DFT results

compound  symmetry  system  method  remark  result
tin telluride  Pnma  electron carriers  HSE06 with spin–orbit coupling  -  Seebeck coefficient at 900 K and a carrier concentration of 1e+18 cm⁻³ -129 μV/K; Seebeck coefficient at 900 K and a carrier concentration of 1e+19 cm⁻³ -267 μV/K; Seebeck coefficient at 900 K and a carrier concentration of 1e+20 cm⁻³ -176 μV/K; Seebeck coefficient at 900 K and a carrier concentration of 1e+21 cm⁻³ -78 μV/K
thallium bromide  Cmcm  hole carriers  HSE06 with spin–orbit coupling  -  Seebeck coefficient at 900 K and a carrier concentration of 1e+18 cm⁻³ 622 μV/K; Seebeck coefficient at 900 K and a carrier concentration of 1e+19 cm⁻³ 425 μV/K; Seebeck coefficient at 900 K and a carrier concentration of 1e+20 cm⁻³ 240 μV/K; Seebeck coefficient at 900 K and a carrier concentration of 1e+21 cm⁻³ 115 μV/K
Ag2CdSiTeS3  Cm  holes  r2SCAN with spin–orbit coupling  The undoped crystal's own electrons and holes change the coefficient by 10 μV/K or more up to 10¹⁸ per cm³ at 900 K, and the second set's often at heavier doping and lower temperature too. Those values hang on the gap, and on giving electrons and holes the same relaxation time. r2SCAN usually makes a gap too narrow. HSE06 gives these bands a gap of 1.49 eV  Seebeck coefficient at 900 K and a carrier concentration of 1e+18 cm⁻³ 581 μV/K; Seebeck coefficient at 900 K and a carrier concentration of 1e+19 cm⁻³ 508 μV/K; Seebeck coefficient at 900 K and a carrier concentration of 1e+20 cm⁻³ 312 μV/K; Seebeck coefficient at 900 K and a carrier concentration of 1e+21 cm⁻³ 125 μV/K
MgTi2O2(PO4)2  P21/c  holes  r2SCAN with spin–orbit coupling  -  Seebeck coefficient at 900 K and a carrier concentration of 1e+18 cm⁻³ 824 μV/K; Seebeck coefficient at 900 K and a carrier concentration of 1e+19 cm⁻³ 626 μV/K; Seebeck coefficient at 900 K and a carrier concentration of 1e+20 cm⁻³ 428 μV/K; Seebeck coefficient at 900 K and a carrier concentration of 1e+21 cm⁻³ 228 μV/K
Hg$_2$ZnS$_3$  P3m1  hole carriers  r2SCAN with spin–orbit coupling  The undoped crystal's own electrons and holes change the coefficient by 10 μV/K or more up to 10¹⁹ per cm³ at 600 K and up to 10¹⁹ at 900 K, and the second set's often at heavier doping and lower temperature too. Those values, of which some even have their sign reversed, hang on the gap, and on giving electrons and holes the same relaxation time. r2SCAN usually makes a gap too narrow. HSE06 gives these bands a gap of 0.97 eV  Seebeck coefficient at 900 K and a carrier concentration of 1e+18 cm⁻³ -143 μV/K; Seebeck coefficient at 900 K and a carrier concentration of 1e+19 cm⁻³ 132 μV/K; Seebeck coefficient at 900 K and a carrier concentration of 1e+20 cm⁻³ 289 μV/K; Seebeck coefficient at 900 K and a carrier concentration of 1e+21 cm⁻³ 123 μV/K
BaCaMgAsP  Cmc2$_1$  hole carriers  HSE06 with spin–orbit coupling  -  Seebeck coefficient at 900 K and a carrier concentration of 1e+18 cm⁻³ 606 μV/K; Seebeck coefficient at 900 K and a carrier concentration of 1e+19 cm⁻³ 410 μV/K; Seebeck coefficient at 900 K and a carrier concentration of 1e+20 cm⁻³ 223 μV/K; Seebeck coefficient at 900 K and a carrier concentration of 1e+21 cm⁻³ 85 μV/K
ordered Hg$_{0.5}$Cd$_{0.5}$Te  Pmn2$_1$  hole carriers  HSE06 with spin–orbit coupling  -  Seebeck coefficient at 900 K and a carrier concentration of 1e+18 cm⁻³ -45 μV/K; Seebeck coefficient at 900 K and a carrier concentration of 1e+19 cm⁻³ 373 μV/K; Seebeck coefficient at 900 K and a carrier concentration of 1e+20 cm⁻³ 216 μV/K; Seebeck coefficient at 900 K and a carrier concentration of 1e+21 cm⁻³ 72 μV/K
La$_3$AgGeS$_7$  P6$_3$  hole carriers  HSE06 with spin–orbit coupling  -  Seebeck coefficient at 900 K and a carrier concentration of 1e+18 cm⁻³ 724 μV/K; Seebeck coefficient at 900 K and a carrier concentration of 1e+19 cm⁻³ 526 μV/K; Seebeck coefficient at 900 K and a carrier concentration of 1e+20 cm⁻³ 329 μV/K; Seebeck coefficient at 900 K and a carrier concentration of 1e+21 cm⁻³ 141 μV/K
Rb4CaBr6  R-3c  electrons  HSE06 with spin–orbit coupling  -  Seebeck coefficient at 900 K and a carrier concentration of 1e+18 cm⁻³ -508 μV/K; Seebeck coefficient at 900 K and a carrier concentration of 1e+19 cm⁻³ -312 μV/K; Seebeck coefficient at 900 K and a carrier concentration of 1e+20 cm⁻³ -136 μV/K
C$_6$H$_5$NO$_7$PbS  P$\bar{1}$  hole carriers  HSE06 with spin–orbit coupling  -  Seebeck coefficient at 900 K and a carrier concentration of 1e+18 cm⁻³ 716 μV/K; Seebeck coefficient at 900 K and a carrier concentration of 1e+19 cm⁻³ 518 μV/K; Seebeck coefficient at 900 K and a carrier concentration of 1e+20 cm⁻³ 319 μV/K; Seebeck coefficient at 900 K and a carrier concentration of 1e+21 cm⁻³ 116 μV/K
Ca$_3$GaN$_3$  P6$_3$/m  hole carriers  HSE06 with spin–orbit coupling  -  Seebeck coefficient at 900 K and a carrier concentration of 1e+18 cm⁻³ 776 μV/K; Seebeck coefficient at 900 K and a carrier concentration of 1e+19 cm⁻³ 577 μV/K; Seebeck coefficient at 900 K and a carrier concentration of 1e+20 cm⁻³ 379 μV/K; Seebeck coefficient at 900 K and a carrier concentration of 1e+21 cm⁻³ 185 μV/K
B20 CoSi  P213  electrons  HSE06 with spin–orbit coupling  -  Seebeck coefficient at 900 K and a carrier concentration of 1e+18 cm⁻³ -32 μV/K; Seebeck coefficient at 900 K and a carrier concentration of 1e+19 cm⁻³ -33 μV/K; Seebeck coefficient at 900 K and a carrier concentration of 1e+20 cm⁻³ -44 μV/K; Seebeck coefficient at 900 K and a carrier concentration of 1e+21 cm⁻³ -88 μV/K
K$_2$NaInAs$_2$  Ibam  electron carriers  HSE06 with spin–orbit coupling  -  Seebeck coefficient at 900 K and a carrier concentration of 1e+18 cm⁻³ -407 μV/K; Seebeck coefficient at 900 K and a carrier concentration of 1e+19 cm⁻³ -221 μV/K; Seebeck coefficient at 900 K and a carrier concentration of 1e+20 cm⁻³ -111 μV/K
Ba$_2$TiSe$_3$S  Immm  hole carriers  r2SCAN with spin–orbit coupling  The undoped crystal's own electrons and holes change the coefficient by 10 μV/K or more up to 10²⁰ per cm³ at 300 K, up to 10²⁰ at 600 K and up to 10²¹ at 900 K, and the second set's often at heavier doping and lower temperature too. Those values, of which some even have their sign reversed, hang on the gap, and on giving electrons and holes the same relaxation time. r2SCAN usually makes a gap too narrow. HSE06 gives these bands a gap of 0.36 eV  Seebeck coefficient at 900 K and a carrier concentration of 1e+18 cm⁻³ -19 μV/K; Seebeck coefficient at 900 K and a carrier concentration of 1e+19 cm⁻³ -15 μV/K; Seebeck coefficient at 900 K and a carrier concentration of 1e+20 cm⁻³ 35 μV/K; Seebeck coefficient at 900 K and a carrier concentration of 1e+21 cm⁻³ 132 μV/K
CuInZrSe$_2$S  Cmcm  electron carriers  r2SCAN with spin–orbit coupling  The undoped crystal's own electrons and holes change the coefficient by 10 μV/K or more up to 10¹⁹ per cm³ at 600 K and up to 10¹⁹ at 900 K, and the second set's often at heavier doping and lower temperature too. Those values hang on the gap, and on giving electrons and holes the same relaxation time. r2SCAN usually makes a gap too narrow. HSE06 gives these bands a gap of 0.79 eV  Seebeck coefficient at 900 K and a carrier concentration of 1e+19 cm⁻³ -206 μV/K; Seebeck coefficient at 900 K and a carrier concentration of 1e+20 cm⁻³ -290 μV/K; Seebeck coefficient at 900 K and a carrier concentration of 1e+21 cm⁻³ -107 μV/K
magnesium indium oxide  Imma  hole carriers  r2SCAN with spin–orbit coupling  -  Seebeck coefficient at 900 K and a carrier concentration of 1e+18 cm⁻³ 890 μV/K; Seebeck coefficient at 900 K and a carrier concentration of 1e+19 cm⁻³ 692 μV/K; Seebeck coefficient at 900 K and a carrier concentration of 1e+20 cm⁻³ 494 μV/K; Seebeck coefficient at 900 K and a carrier concentration of 1e+21 cm⁻³ 296 μV/K
LaScO$_2$S  P4mm  electron carriers  HSE06 with spin–orbit coupling  -  Seebeck coefficient at 900 K and a carrier concentration of 1e+18 cm⁻³ -707 μV/K; Seebeck coefficient at 900 K and a carrier concentration of 1e+19 cm⁻³ -510 μV/K; Seebeck coefficient at 900 K and a carrier concentration of 1e+20 cm⁻³ -317 μV/K; Seebeck coefficient at 900 K and a carrier concentration of 1e+21 cm⁻³ -162 μV/K
K$_4$P$_3$  Cmcm  electron carriers  r2SCAN with spin–orbit coupling  The undoped crystal's own electrons and holes change the coefficient by 10 μV/K or more up to 10²⁰ per cm³ at 300 K, up to 10²¹ at 600 K and up to 10²¹ at 900 K, and the second set's often at heavier doping and lower temperature too. Those values, of which some even have their sign reversed, hang on the overlap, and on giving electrons and holes the same relaxation time. r2SCAN can close a real gap. HSE06 gives these bands no gap  Seebeck coefficient at 900 K and a carrier concentration of 1e+18 cm⁻³ 3 μV/K; Seebeck coefficient at 900 K and a carrier concentration of 1e+19 cm⁻³ 3 μV/K; Seebeck coefficient at 900 K and a carrier concentration of 1e+20 cm⁻³ 4 μV/K; Seebeck coefficient at 900 K and a carrier concentration of 1e+21 cm⁻³ 12 μV/K
Yb$_4$Mg$_3$H$_{14}$  P$\bar{6}$2m  electron carriers  HSE06 with spin–orbit coupling  -  Seebeck coefficient at 900 K and a carrier concentration of 1e+18 cm⁻³ -730 μV/K; Seebeck coefficient at 900 K and a carrier concentration of 1e+19 cm⁻³ -532 μV/K; Seebeck coefficient at 900 K and a carrier concentration of 1e+20 cm⁻³ -335 μV/K; Seebeck coefficient at 900 K and a carrier concentration of 1e+21 cm⁻³ -151 μV/K
Sr$_4$HfO$_6$  R$\bar{3}$c  hole carriers  HSE06 with spin–orbit coupling  The holes are so heavy that they may hop rather than move in bands, which the calculation assumes  Seebeck coefficient at 900 K and a carrier concentration of 1e+18 cm⁻³ 868 μV/K; Seebeck coefficient at 900 K and a carrier concentration of 1e+19 cm⁻³ 670 μV/K; Seebeck coefficient at 900 K and a carrier concentration of 1e+20 cm⁻³ 472 μV/K; Seebeck coefficient at 900 K and a carrier concentration of 1e+21 cm⁻³ 276 μV/K
Ba$_3$In$_2$O$_6$  I4/mmm  hole carriers  r2SCAN with spin–orbit coupling  -  Seebeck coefficient at 900 K and a carrier concentration of 1e+18 cm⁻³ 728 μV/K; Seebeck coefficient at 900 K and a carrier concentration of 1e+19 cm⁻³ 533 μV/K; Seebeck coefficient at 900 K and a carrier concentration of 1e+20 cm⁻³ 337 μV/K; Seebeck coefficient at 900 K and a carrier concentration of 1e+21 cm⁻³ 167 μV/K
Ba$_6$Te$_5$Se  C2/m  hole carriers  r2SCAN with spin–orbit coupling  -  Seebeck coefficient at 900 K and a carrier concentration of 1e+18 cm⁻³ 658 μV/K; Seebeck coefficient at 900 K and a carrier concentration of 1e+19 cm⁻³ 460 μV/K; Seebeck coefficient at 900 K and a carrier concentration of 1e+20 cm⁻³ 268 μV/K; Seebeck coefficient at 900 K and a carrier concentration of 1e+21 cm⁻³ 107 μV/K
layered perovskite NaLaTiO$_4$  -  hole carriers  r2SCAN with spin–orbit coupling  The holes are so heavy that they may hop rather than move in bands, which the calculation assumes  Seebeck coefficient at 900 K and a carrier concentration of 1e+18 cm⁻³ 890 μV/K; Seebeck coefficient at 900 K and a carrier concentration of 1e+19 cm⁻³ 692 μV/K; Seebeck coefficient at 900 K and a carrier concentration of 1e+20 cm⁻³ 494 μV/K; Seebeck coefficient at 900 K and a carrier concentration of 1e+21 cm⁻³ 295 μV/K
Ag$_2$GaBS$_4$  I$\bar{4}$  electron carriers  HSE06 with spin–orbit coupling  -  Seebeck coefficient at 900 K and a carrier concentration of 1e+18 cm⁻³ -451 μV/K; Seebeck coefficient at 900 K and a carrier concentration of 1e+19 cm⁻³ -258 μV/K; Seebeck coefficient at 900 K and a carrier concentration of 1e+20 cm⁻³ -104 μV/K